| Formula | Symmetry | Theory | Remark | Energy difference ΔE with respect to the C2/m phase [meV atom⁻¹] |
|---|---|---|---|---|
| TiS2 | Pa-3 | HSE06+D3(BJ) | doubtful: it includes the strain energy of another functional's geometry | 73.40 |